Calculated properties

Calculations on Co6PdNi in Pmm2 with MACE-MPA-0 (machine-learned potential) yield a unit cell volume of 92.34 Å³ and a number of formula units Z of 1.